Computed values

| crystal | space group | method | energy lowering from the trial's own spin structure to the most stable one found, whether collinear or non-collinear [meV per magnetic atom] | stabilisation energy of non-collinear magnetic order at fixed crystal structure [meV per magnetic atom] | angle between moments on the nearest non-collinearly aligned neighbours [deg] | noncollinear (NCL) energy gain ΔE vs. the lowest collinear (CL) state [meV per magnetic atom] | noncoplanar stabilization energy relative to the most stable coplanar or collinear spin configuration [meV per magnetic atom] | energy of the FM state above the lowest magnetic order (collinear or noncollinear) [meV per magnetic atom] |
|---|---|---|---|---|---|---|---|---|
| Li2Mn3GeO6 | P31m | r2SCAN+U | 13.6 | 15.3 | 120 | 13.0 | 0.0 | 132 |